Calculated properties

Within TPSS, fcc Au is found to have a volume of the conventional unit cell of 69.82 Å³, a number of atoms in the cell of 4 and a volume per atom of 17.45 Å³.
Within PBE, CuNiCoMo (I$\bar{4}$m2) is found to have a volume of the conventional unit cell of 96.83 Å³ and a number of formula units Z of 2.
TlAgTe (Pnma) was studied in PBE, where its volume of the conventional unit cell (12 atoms) equals 346.2 Å³.
Within r2SCAN, Rh$_{2}$Co (Pnma) is found to have a volume of the conventional unit cell of 156.5 Å³ and a number of formula units Z of 4.
Within r2SCAN, BaCu2O2 (I41/amd) is found to have a volume of the conventional unit cell of 329.7 Å³ and a number of atoms in the cell of 20.
AuK$_{3}$Ge$_{4}$ (Pmmn) was studied in r2SCAN+rVV10, where its volume of the conventional unit cell (Z = 2) equals 473.1 Å³.
HgS (Cmc2$_{1}$) was studied in Stillinger-Weber (force field), where its volume of the conventional unit cell (Z = 4) equals 201.0 Å³.
SnTiSr$_{2}$O$_{6}$ (Fm$\bar{3}$m) was studied in PET-MAD-S 1.6 (machine-learned potential), where its volume of the conventional unit cell (Z = 4) equals 506.9 Å³.
NdCuSn3 (I4mm) was studied in LDA+U (remark: not the ground state; doubtful: the cell isn't fully relaxed), where its volume of the conventional unit cell (10 atoms) equals 239.1 Å³.
Within r2SCAN, rock-salt NaF (Fm-3m) is found to have a volume of the conventional unit cell of 97.01 Å³, a number of atoms in the cell of 8 and a volume per atom of 12.13 Å³.
Within r2SCAN, CuNiVMg$_{3}$ (F$\bar{4}$3m) is found to have a volume of the conventional unit cell of 1556 Å³ and a number of formula units Z of 16.
Sb$_{4}$S$_{2}$TeSeCl$_{4}$ (Cm) was studied in PET-OMat-S+D3(BJ) (machine-learned potential) (remark: doubtful: it relaxed to a cell whose proportions differ from the given one's by over 8%), where its volume of the conventional unit cell equals 670.1 Å³ and its number of atoms in the cell equals 24.
Within LDA+U, SrSiV$_{2}$O$_{8}$ (P$\bar{3}$) is found to have a volume of the conventional unit cell (Z = 1) of 145.5 Å³.
Within SCAN, CrTi$_{2}$ (I4/mmm) is found to have a volume of the conventional unit cell of 89.87 Å³ and a number of formula units Z of 2.
Within r2SCAN, GaFe$_{6}$ (C2/m) is found to have a volume of the conventional unit cell (14 atoms) of 167.2 Å³.
Within r2SCAN+rVV10, MgBe2Te3 (Cc) is found to have a volume of the conventional unit cell of 617.3 Å³ and a number of formula units Z of 4.
VTiSr$_{2}$O$_{6}$ (Fm$\bar{3}$m) was studied in r2SCAN, where its volume of the conventional unit cell (40 atoms) equals 464.8 Å³ and its volume per atom equals 11.62 Å³.
Within MACE-MPA-0 (machine-learned potential), rocksalt SiC is found to have a volume of the conventional unit cell (Z = 4) of 68.37 Å³.
Within PBEsol, SnTiPb$_{2}$O$_{6}$ (P4mm) is found to have a volume of the conventional unit cell (Z = 1) of 129.9 Å³.
Within r2SCAN+rVV10, Zr$_{3}$SiO (Cmcm) is found to have a volume of the conventional unit cell (20 atoms) of 327.6 Å³ and a volume per atom of 16.38 Å³.
Within BEEF-vdW, La2YNi2 (Cmmm) is found to have a volume of the conventional unit cell (Z = 2) of 255.0 Å³.
Pt$_{4}$Gd$_{3}$Ba (Pmmn) was studied in r2SCAN, where its volume of the conventional unit cell (Z = 2) equals 391.4 Å³.
Within PBEsol, rhombohedral FeBiO$_{3}$ (R3c) is found to have a volume of the conventional unit cell (hexagonal axes, Z = 6) of 363.0 Å³ and a volume per atom of 12.10 Å³.
Ta$_{3}$Ti$_{3}$C$_{5}$ (Cm) was studied in r2SCAN, where its volume of the conventional unit cell equals 254.8 Å³ and its number of formula units Z equals 2.